Crystal; Symmetry; Case; Functional; Remark; Result
Sb2S3 (diantimony trisulfide); C2/m, No. 12; electrons in the conduction band; HSE06+SOC; -; "maximum PF/τ at 300 K 8.9 ×10¹⁰ W/(m K² s); maximum PF/τ at 600 K 21 ×10¹⁰ W/(m K² s); maximum PF/τ at 900 K 28 ×10¹⁰ W/(m K² s)"
thortveitite-type magnesium diarsenate; -; electrons in the conduction band; r2SCAN+SOC; -; "maximum PF/τ at 300 K 2.7 ×10¹⁰ W/(m K² s); maximum PF/τ at 600 K 7.4 ×10¹⁰ W/(m K² s); maximum PF/τ at 900 K 13 ×10¹⁰ W/(m K² s)"
wurtsalt ZnZrN2; P3m1, No. 156; electrons in the conduction band; r2SCAN+SOC; -; "maximum PF/τ at 300 K 56 ×10¹⁰ W/(m K² s); maximum PF/τ at 600 K 97 ×10¹⁰ W/(m K² s); maximum PF/τ at 900 K 120 ×10¹⁰ W/(m K² s)"
Ag3SbSe4; I-42m, No. 121; hole carriers; r2SCAN+SOC; The undoped crystal's own electrons and holes change the coefficient by 10 μV/K or more up to 10¹⁹ per cm³ at 300 K, up to 10²⁰ at 600 K and up to 10²⁰ at 900 K, and the second set's often at heavier doping and lower temperature too. Those values, of which some even have their sign reversed, hang on the gap, and on giving electrons and holes the same relaxation time. r2SCAN can close a real gap. HSE06 gives these bands a gap of 0.45 eV; highest power factor normalised by the relaxation time at 300 K with a Seebeck coefficient of magnitude no less than 100 microvolts per K 14 ×10¹⁰ W/(m K² s)
MgGa4O7; C2/c, No. 15; hole carriers; HSE06+SOC; -; "maximum PF/τ at 300 K 5.4 ×10¹⁰ W/(m K² s); maximum PF/τ at 600 K 8.0 ×10¹⁰ W/(m K² s); maximum PF/τ at 900 K 9.6 ×10¹⁰ W/(m K² s)"
BaSr2Sc2O6; I4/mmm, No. 139; hole carriers; r2SCAN+SOC; -; "maximum PF/τ at 300 K 8.2 ×10¹⁰ W/(m K² s); maximum PF/τ at 600 K 21 ×10¹⁰ W/(m K² s); maximum PF/τ at 900 K 35 ×10¹⁰ W/(m K² s)"
monoclinic digallium trisulfide; -; electrons in the conduction band; r2SCAN+SOC; -; "highest power factor normalised by the relaxation time at 300 K with a Seebeck coefficient of magnitude no less than 100 microvolts per K 2.1 ×10¹⁰ W/(m K² s); highest power factor normalised by the relaxation time at 600 K with a Seebeck coefficient of magnitude no less than 100 microvolts per K 23 ×10¹⁰ W/(m K² s)"
LaBiO3; R-3, No. 148; electrons in the conduction band; r2SCAN+SOC; -; highest power factor normalised by the relaxation time at 300 K with a Seebeck coefficient of magnitude no less than 100 microvolts per K 5.2 ×10¹⁰ W/(m K² s)
CuScHfSe4; Imma; electrons; HSE06+SOC; -; "maximum PF/τ at 300 K 3.1 ×10¹⁰ W/(m K² s); maximum PF/τ at 600 K 13 ×10¹⁰ W/(m K² s); maximum PF/τ at 900 K 27 ×10¹⁰ W/(m K² s)"
Ba3Zr2O7; I4/mmm, No. 139; electrons in the conduction band; HSE06+SOC; -; "highest power factor normalised by the relaxation time at 600 K with a Seebeck coefficient of magnitude no less than 100 microvolts per K 14 ×10¹⁰ W/(m K² s); highest power factor normalised by the relaxation time at 900 K with a Seebeck coefficient of magnitude no less than 100 microvolts per K 31 ×10¹⁰ W/(m K² s)"
Ca4PNSe; Cmcm, No. 63; hole carriers; HSE06+SOC; -; "maximum PF/τ at 300 K 6.0 ×10¹⁰ W/(m K² s); maximum PF/τ at 600 K 20 ×10¹⁰ W/(m K² s); maximum PF/τ at 900 K 37 ×10¹⁰ W/(m K² s)"
Ca2RuH6; Fm-3m, No. 225; hole carriers; HSE06+SOC; The holes are so heavy that they may hop rather than move in bands, which the calculation assumes; "maximum PF/τ at 300 K 8.4 ×10¹⁰ W/(m K² s); maximum PF/τ at 600 K 7.2 ×10¹⁰ W/(m K² s); maximum PF/τ at 900 K 8.2 ×10¹⁰ W/(m K² s)"
Ca2MoO5; C2, No. 5; hole carriers; r2SCAN+SOC; -; "maximum PF/τ at 300 K 15 ×10¹⁰ W/(m K² s); maximum PF/τ at 600 K 29 ×10¹⁰ W/(m K² s); maximum PF/τ at 900 K 33 ×10¹⁰ W/(m K² s)"
Sr2AuAs; Fm-3m, No. 225; electrons in the conduction band; HSE06+SOC; -; "maximum PF/τ at 300 K 32 ×10¹⁰ W/(m K² s); maximum PF/τ at 600 K 93 ×10¹⁰ W/(m K² s); maximum PF/τ at 900 K 150 ×10¹⁰ W/(m K² s)"
ordered In0.2Ga0.8Sb; R3m, No. 160; electrons in the conduction band; HSE06+SOC; -; "maximum PF/τ at 300 K 9.0 ×10¹⁰ W/(m K² s); maximum PF/τ at 600 K 30 ×10¹⁰ W/(m K² s); maximum PF/τ at 900 K 57 ×10¹⁰ W/(m K² s)"
TiGe2O6; C2/c; holes; r2SCAN+SOC; -; "maximum PF/τ at 300 K 12 ×10¹⁰ W/(m K² s); maximum PF/τ at 600 K 18 ×10¹⁰ W/(m K² s); maximum PF/τ at 900 K 19 ×10¹⁰ W/(m K² s)"